DFT results

When CaZrS3 in Pnma is calculated with r2SCAN meta-GGA, the rms displacement at 298 K (Ca, a) is 0.104 Å, the rms displacement at 298 K (Ca, b) is 0.087 Å, the rms displacement at 298 K (Ca, c) is 0.122 Å, the rms displacement at 298 K (Zr, a) is 0.084 Å, the rms displacement at 298 K (Zr, b) is 0.074 Å and the rms displacement at 298 K (Zr, c) is 0.085 Å.

We ran r2SCAN meta-GGA on intermetallic La2Rh3CuSn4 in P-4m2, no. 115 and found that its density is 8.53 g/cm³.